Simulation summary

1. tetragonal BaCu$_{2}$BiSb in P4/nmm, (112)-oriented surface, slab: large: r2SCAN E$_{ad}$ of S using r²SCAN -1.23 eV